Computed values

Ta₂TiMo₉ (Immm, orthorhombic) was studied in PET-OMat-S (machine-learned potential), where its transverse sound velocity v_t of the polycrystalline aggregate equals 2.822 km/s and its Debye temperature (elastic) equals 372.9 K.
Within DFT-PBEsol, Cs₂RbGaF₆ (C2/m, monoclinic) is found to have a transverse sound velocity v_t of the polycrystalline aggregate of 1.752 km/s and a Debye temperature (elastic) of 219.1 K.
Within MACE-MPA-0+D3(BJ) (machine-learned potential), AlInB₂PAs₃ (Cm, monoclinic) is found to have a transverse sound velocity v_t of the polycrystalline aggregate of 2.484 km/s and a Debye temperature (elastic) of 314.1 K.
Within DFT-PBEsol, PbHg₂TeSSe (P2₁, monoclinic) is found to have a transverse sound velocity v_t of the polycrystalline aggregate of 1.050 km/s and a Debye temperature (elastic) of 112.3 K.
ordered Rb₀.₅Cs₀.₂₅K₀.₂₅AgS (C2/m, monoclinic) was studied in DFT-PBEsol, where its transverse sound velocity v_t of the polycrystalline aggregate equals 2.009 km/s and its Debye temperature (elastic) equals 224.0 K.
KSnBr₃ (Cmcm, orthorhombic) was studied in DFT-PBEsol, where its transverse sound velocity v_t of the polycrystalline aggregate equals 1.345 km/s and its Debye temperature (elastic) equals 140.2 K.
Within BEEF-vdW, ordered InP₀.₅Sb₀.₅ (C2/m, monoclinic) is found to have a transverse sound velocity v_t of the polycrystalline aggregate of 1.723 km/s and a Debye temperature (elastic) of 195.2 K.
Zr₃VMo₂Ge₄ (Amm2, orthorhombic) was studied in DFT-r2SCAN, where its transverse sound velocity v_t of the polycrystalline aggregate equals 3.474 km/s and its Debye temperature (elastic) equals 446.7 K.
Cd₇S₄Te₂Se (Imm2, orthorhombic) was studied in Stillinger-Weber (force field), where its transverse sound velocity v_t of the polycrystalline aggregate equals 2.417 km/s and its Debye temperature (elastic) equals 264.5 K.
Ga₂BNP₂ (Cm, monoclinic) was studied in DFT-PBEsol, where its transverse sound velocity v_t of the polycrystalline aggregate equals 4.394 km/s and its Debye temperature (elastic) equals 600.9 K.
ordered SrSi₀.₅Ge₀.₅N₂ (I4̄, tetragonal) was studied in SevenNet-l3i5 (machine-learned potential), where its transverse sound velocity v_t of the polycrystalline aggregate equals 3.381 km/s and its Debye temperature (elastic) equals 465.3 K.
Within PET-MAD-S 1.6 (machine-learned potential), In2AlGa2P3S3 (Pmm2) is found to have a transverse sound velocity v_t of the polycrystalline aggregate of 2.623 km/s and a Debye temperature (elastic) of 304.8 K.
Ba₂Sr₂CuPdO₄Se₂ (I4̄m2, tetragonal) was studied in DFT-PBEsol, where its transverse sound velocity v_t of the polycrystalline aggregate equals 2.332 km/s and its Debye temperature (elastic) equals 290.3 K.
Within PET-MAD-S 1.6 (machine-learned potential), ordered CaGa₂Se₂.₅S₁.₅ (P1, triclinic) is found to have a transverse sound velocity v_t of the polycrystalline aggregate of 2.256 km/s and a Debye temperature (elastic) of 258.2 K.
Within PET-OMAD-S (machine-learned potential), NiRh₃Si₈ (Pm3̄m, cubic) is found to have a transverse sound velocity v_t of the polycrystalline aggregate of 2.755 km/s and a Debye temperature (elastic) of 380.6 K.
In2VAsO8 (Amm2) was studied in DFT-PBEsol, where its transverse sound velocity v_t of the polycrystalline aggregate equals 2.857 km/s and its Debye temperature (elastic) equals 398.6 K.
Ag₃In₂GaTe₆ (C2, monoclinic) was studied in SevenNet-0 (machine-learned potential), where its transverse sound velocity v_t of the polycrystalline aggregate equals 1.329 km/s and its Debye temperature (elastic) equals 137.7 K.
ordered Sc₃Mg₀.₅Zn₀.₅O (Fm3̄m, cubic) was studied in DFT-r2SCAN, where its transverse sound velocity v_t of the polycrystalline aggregate equals 4.468 km/s and its Debye temperature (elastic) equals 568.7 K.
Within DFT-PBEsol, HfSb₃ (Cmcm, orthorhombic) is found to have a transverse sound velocity v_t of the polycrystalline aggregate of 2.277 km/s and a Debye temperature (elastic) of 261.6 K.
Within PET-OMAD-S+D3(BJ) (machine-learned potential), BaSrMgH6 (P3m1) is found to have a transverse sound velocity v_t of the polycrystalline aggregate of 3.104 km/s and a Debye temperature (elastic) of 443.5 K.
Ag₂CaCl₄ (C2/m, monoclinic) was studied in DFT-PBEsol, where its transverse sound velocity v_t of the polycrystalline aggregate equals 1.374 km/s and its Debye temperature (elastic) equals 157.4 K.
BeSiAs₂ (Pna2₁, orthorhombic) was studied in HISS, where its transverse sound velocity v_t of the polycrystalline aggregate equals 4.054 km/s and its Debye temperature (elastic) equals 502.0 K.
Within PET-OMAD-S (machine-learned potential), La₄Pt₄MgIn (P4/m, tetragonal) is found to have a transverse sound velocity v_t of the polycrystalline aggregate of 1.272 km/s and a Debye temperature (elastic) of 148.4 K.
CaO₃ (Aea2, orthorhombic) was studied in DFT (LDA), where its transverse sound velocity v_t of the polycrystalline aggregate equals 3.029 km/s and its Debye temperature (elastic) equals 452.0 K.
Ir2Si (Fm-3m) was studied in DFT-PBEsol, where its transverse sound velocity v_t of the polycrystalline aggregate equals 2.164 km/s and its Debye temperature (elastic) equals 297.2 K.
TaNb3Ni2 (Fmm2) was studied in MACE-MPA-0 (machine-learned potential), where its transverse sound velocity v_t of the polycrystalline aggregate equals 2.282 km/s and its Debye temperature (elastic) equals 304.9 K.
In2SSe2 (Cc) was studied in DFT-PBEsol, where its transverse sound velocity v_t of the polycrystalline aggregate equals 1.656 km/s and its Debye temperature (elastic) equals 180.6 K.
CdCo₃O₄ (R3̄m, rhombohedral) was studied in DFT-PBEsol (remark: not the ground state), where its transverse sound velocity v_t of the polycrystalline aggregate equals 1.853 km/s and its Debye temperature (elastic) equals 291.5 K.